{"compound": "Cs2NaFeF6", "space_group": "Fm-3m", "system": "for T = 300 K", "method": "r2SCAN+U", "lattice thermal conductivity [W/(m K)]": 1.7, "isotopically pure lattice thermal conductivity [W/(m K)]": 1.7, "lattice thermal conductivity in 100 nm grains [W/(m K)]": 1.3, "lattice thermal diffusivity [mm²/s]": 0.76, "isochoric heat capacity [MJ/(m³ K)]": 2.25, "heat capacity weighted anharmonic linewidth percent of frequency": 4.8}
{"compound": "CaAl2Sb2O7", "space_group": "R32", "system": "for T = 600 K", "method": "r²SCAN", "lattice thermal conductivity (a) [W/(m K)]": 2.8, "lattice thermal conductivity (b) [W/(m K)]": 2.8, "lattice thermal conductivity (c) [W/(m K)]": 2.2}
{"compound": "CrSi2", "space_group": "Fddd", "system": "at 600 K", "method": "r²SCAN", "lattice thermal conductivity [W/(m K)]": 13, "isotopically pure lattice thermal conductivity [W/(m K)]": 13, "lattice thermal conductivity in 100 nm grains [W/(m K)]": 11, "lattice thermal diffusivity [mm²/s]": 3.9, "isochoric heat capacity [MJ/(m³ K)]": 3.39, "heat capacity weighted anharmonic linewidth percent of frequency": 1.1}
{"compound": "GaSnO(BO3)", "space_group": "Pnma", "system": "for T = 300 K", "method": "r²SCAN", "lattice thermal conductivity [W/(m K)]": 5.4, "isotopically pure lattice thermal conductivity [W/(m K)]": 5.6, "lattice thermal conductivity in 100 nm grains [W/(m K)]": 3.3, "lattice thermal diffusivity [mm²/s]": 2.3, "isochoric heat capacity [MJ/(m³ K)]": 2.33, "heat capacity weighted anharmonic linewidth percent of frequency": 1.9}
{"compound": "Ba2InGaSe5", "space_group": "Cmc21", "system": "for T = 300 K", "method": "r2SCAN+rVV10", "lattice thermal conductivity (a) [W/(m K)]": 1.4, "lattice thermal conductivity (b) [W/(m K)]": 0.49, "lattice thermal conductivity (c) [W/(m K)]": 0.72}
{"compound": "ZrRuIrGa", "space_group": "F-43m", "system": "for T = 600 K", "method": "r²SCAN", "lattice thermal conductivity [W/(m K)]": 5.4, "isotopically pure lattice thermal conductivity [W/(m K)]": 5.5, "lattice thermal conductivity in 100 nm grains [W/(m K)]": 4.3, "lattice thermal diffusivity [mm²/s]": 2.1, "isochoric heat capacity [MJ/(m³ K)]": 2.63, "heat capacity weighted anharmonic linewidth percent of frequency": 1.1}
{"compound": "Zr3Ni3Sb4", "space_group": "I-43d", "system": "for T = 600 K", "method": "r²SCAN", "lattice thermal conductivity [W/(m K)]": 2.0, "isotopically pure lattice thermal conductivity [W/(m K)]": 2.1, "lattice thermal conductivity in 100 nm grains [W/(m K)]": 1.7, "lattice thermal diffusivity [mm²/s]": 0.93, "isochoric heat capacity [MJ/(m³ K)]": 2.17, "heat capacity weighted anharmonic linewidth percent of frequency": 1.7}
{"compound": "Rb2S5", "space_group": "P212121", "system": "for T = 300 K", "method": "r2SCAN+rVV10", "lattice thermal conductivity (a) [W/(m K)]": 0.43, "lattice thermal conductivity (b) [W/(m K)]": 0.56, "lattice thermal conductivity (c) [W/(m K)]": 0.33}
{"compound": "ZrCuSiAs-type LaZnAsO", "space_group": "P4/nmm", "system": "at 600 K", "method": "r²SCAN", "lattice thermal conductivity [W/(m K)]": 3.0, "isotopically pure lattice thermal conductivity [W/(m K)]": 3.0, "lattice thermal conductivity in 100 nm grains [W/(m K)]": 2.4, "lattice thermal diffusivity [mm²/s]": 1.4, "isochoric heat capacity [MJ/(m³ K)]": 2.12, "heat capacity weighted anharmonic linewidth percent of frequency": 4.5}
{"compound": "Mg6CdZnO8", "space_group": "P4/mmm", "system": "at 600 K", "method": "r²SCAN", "lattice thermal conductivity (a) [W/(m K)]": 5.4, "lattice thermal conductivity (b) [W/(m K)]": 5.4, "lattice thermal conductivity (c) [W/(m K)]": 3.4}
{"compound": "MgNi2F6", "space_group": "P-31m", "system": "at 600 K", "method": "r2SCAN+U", "lattice thermal conductivity (a) [W/(m K)]": 5.5, "lattice thermal conductivity (b) [W/(m K)]": 5.5, "lattice thermal conductivity (c) [W/(m K)]": 4.5}
{"compound": "Gd2SnS5", "space_group": "Pbam", "system": "for T = 300 K", "method": "r²SCAN", "lattice thermal conductivity [W/(m K)]": 3.4, "isotopically pure lattice thermal conductivity [W/(m K)]": 3.4, "lattice thermal conductivity in 100 nm grains [W/(m K)]": 2.4, "lattice thermal diffusivity [mm²/s]": 1.9, "isochoric heat capacity [MJ/(m³ K)]": 1.80, "heat capacity weighted anharmonic linewidth percent of frequency": 1.9}
{"compound": "La2MoO6", "space_group": "I41/acd", "system": "for T = 600 K", "method": "r²SCAN", "lattice thermal conductivity (a) [W/(m K)]": 2.1, "lattice thermal conductivity (b) [W/(m K)]": 2.1, "lattice thermal conductivity (c) [W/(m K)]": 1.5}
{"compound": "AgScP2O7", "space_group": "C2", "system": "for T = 600 K", "method": "r²SCAN", "lattice thermal conductivity [W/(m K)]": 1.6, "isotopically pure lattice thermal conductivity [W/(m K)]": 1.6, "lattice thermal conductivity in 100 nm grains [W/(m K)]": 1.6, "lattice thermal diffusivity [mm²/s]": 0.54, "isochoric heat capacity [MJ/(m³ K)]": 2.97, "heat capacity weighted anharmonic linewidth percent of frequency": 6.6}
{"compound": "BiCrSe3", "space_group": "P21/m", "system": "for T = 600 K", "method": "r2SCAN+rVV10", "lattice thermal conductivity (a) [W/(m K)]": 2.6, "lattice thermal conductivity (b) [W/(m K)]": 3.5, "lattice thermal conductivity (c) [W/(m K)]": 0.52}
{"compound": "MgZnPdO4", "space_group": "Imma", "system": "for T = 600 K", "method": "r²SCAN", "lattice thermal conductivity [W/(m K)]": 12, "isotopically pure lattice thermal conductivity [W/(m K)]": 12, "lattice thermal conductivity in 100 nm grains [W/(m K)]": 6.8, "lattice thermal diffusivity [mm²/s]": 3.3, "isochoric heat capacity [MJ/(m³ K)]": 3.53, "heat capacity weighted anharmonic linewidth percent of frequency": 1.9}
{"compound": "HfZr2Se6", "space_group": "P-3m1", "system": "for T = 300 K", "method": "r2SCAN+rVV10", "lattice thermal conductivity (a) [W/(m K)]": 10, "lattice thermal conductivity (b) [W/(m K)]": 10, "lattice thermal conductivity (c) [W/(m K)]": 1.2}
{"compound": "BiAlTeO6", "space_group": "P312", "system": "for T = 600 K", "method": "r²SCAN", "lattice thermal conductivity (a) [W/(m K)]": 3.8, "lattice thermal conductivity (b) [W/(m K)]": 3.8, "lattice thermal conductivity (c) [W/(m K)]": 2.8}
{"compound": "SnGeS2", "space_group": "Pmc21", "system": "for T = 600 K", "method": "r2SCAN+rVV10", "lattice thermal conductivity (a) [W/(m K)]": 2.2, "lattice thermal conductivity (b) [W/(m K)]": 0.91, "lattice thermal conductivity (c) [W/(m K)]": 0.74}
{"compound": "Ba2MgBiSb", "space_group": "Cmc21", "system": "for T = 300 K", "method": "r2SCAN+rVV10", "lattice thermal conductivity [W/(m K)]": 1.6, "isotopically pure lattice thermal conductivity [W/(m K)]": 1.6, "lattice thermal conductivity in 100 nm grains [W/(m K)]": 1.1, "lattice thermal diffusivity [mm²/s]": 1.5, "isochoric heat capacity [MJ/(m³ K)]": 1.04, "heat capacity weighted anharmonic linewidth percent of frequency": 1.7}
{"compound": "MnPt3Se8", "space_group": "R-3m", "system": "for T = 300 K", "method": "r2SCAN+rVV10", "lattice thermal conductivity (a) [W/(m K)]": 35, "lattice thermal conductivity (b) [W/(m K)]": 35, "lattice thermal conductivity (c) [W/(m K)]": 2.3}
{"compound": "GaF3", "space_group": "Cmcm", "system": "for T = 300 K", "method": "r²SCAN", "lattice thermal conductivity [W/(m K)]": 5.6, "isotopically pure lattice thermal conductivity [W/(m K)]": 5.6, "lattice thermal conductivity in 100 nm grains [W/(m K)]": 4.3, "lattice thermal diffusivity [mm²/s]": 2.3, "isochoric heat capacity [MJ/(m³ K)]": 2.49, "heat capacity weighted anharmonic linewidth percent of frequency": 2.2}